DFT results

W3Te2S4 (space group P3m1) by r2SCAN+rVV10 → S 3p electron count per atom (filled states) 4.3, occupied S 3p band center relative to the valence band maximum -4.91 eV
ZnAlBiTe (space group Cm) by PET-MAD-S 1.6+D3(BJ) (machine-learned potential) → volume 30.1 Å³/atom
Y3MoO6 (space group R-3) by r2SCAN+U → average self-force constant of Y 251 N/m, average self-force constant of Mo 354 N/m, average self-force constant of O 174 N/m
NbPtZn (space group Immm) by DFT (r2SCAN) → real permittivity ε′ at 633 nm -6.9, ε″(633 nm) 36